## antifluorite Li2O
DFT (PBEsol) results
cell volume V (Z = 4): 96.42 Å³

## InIr5 [P-62m, #189]
DFT (PBEsol) results
cell volume V (6 atoms): 90.16 Å³
volume per atom: 15.03 Å³

## Ga2LiKH8 [R-3, #148]
DFT (r2SCAN) results
cell volume V (hexagonal axes): 463.7 Å³
number of formula units Z: 3

## Al2ScYO6 [R32, #155]
RPBE results
cell volume V (hexagonal axes): 308.7 Å³
number of formula units Z: 3
volume per atom: 10.29 Å³